DFT results

orthorhombic Co$_2$Ga [Pnma] was studied in DFT (r2SCAN), where its energy above hull equals 62 meV/atom, its cohesive energy equals 4.16 eV/atom, its states at Fermi level equals 0.36 per eV per atom, its unenhanced Sommerfeld coefficient equals 2.55 mJ/(mol K²) and its density equals 8.71 g/cm³. Within DFT (r2SCAN), monoclinic AsGeW [C2/m] is found to have an energy above hull of 48 meV/atom, a cohesive energy of 4.91 eV/atom, a states at Fermi level of 0.11 per eV per atom, an unenhanced Sommerfeld coefficient of 0.78 mJ/(mol K²), a density of 10.87 g/cm³ and a formation energy with spin-orbit coupling of 0.008 eV/atom. Within DFT (r2SCAN), tetragonal InPtTi$_2$ [P4/mmm] is found to have an energy above hull of 52 meV/atom, a cohesive energy of 4.97 eV/atom, a states at Fermi level of 0.56 per eV per atom, an unenhanced Sommerfeld coefficient of 5.28 mJ/(mol K²), a density of 9.84 g/cm³ and a formation energy with spin-orbit coupling of -0.606 eV/atom. Within DFT (r2SCAN), tetragonal MgRh$_2$Zr [P4/mmm] is found to have an energy above hull of 21 meV/atom, a cohesive energy of 5.40 eV/atom, a states at Fermi level of 0.15 per eV per atom, an unenhanced Sommerfeld coefficient of 1.44 mJ/(mol K²) and a density of 8.29 g/cm³.